DFT results

With DFT (r2SCAN), we obtain for SrY3Al8 (space group P3m1) an energy above the convex hull of 48 meV/atom, a cohesive energy (E_coh) of 4.04 eV/atom, a D(EF) of 0.59 per eV per atom, a bare electronic specific heat coefficient γ of 16.6 mJ/(mol K²) and a crystallographic density Dx of 3.76 g cm⁻³.
With r2SCAN+U, we obtain for BiCr₂IrO₈ (space group Cmmm) an energy above the convex hull of 60 meV/atom, a D(EF) of 0.11 per eV per atom, a bare electronic specific heat coefficient γ of 3.2 mJ/(mol K²), a crystallographic density Dx of 7.96 g cm⁻³ and a DFT+SOC formation energy of -1.553 eV/atom.
With DFT (r2SCAN), we obtain for RhPd8Cu2 (space group C2/m) an energy above the convex hull of 36 meV/atom, a cohesive energy (E_coh) of 4.19 eV/atom, a D(EF) of 1.11 per eV per atom, a bare electronic specific heat coefficient γ of 28.7 mJ/(mol K²) and a crystallographic density Dx of 11.42 g cm⁻³.
With PBEsol+DMFT, we obtain for Ti₂CSb (112̄0) (space group R3̄m) (4.8 Å slab) a linear specific heat coefficient γ of 10.120 mJ/(mol K²).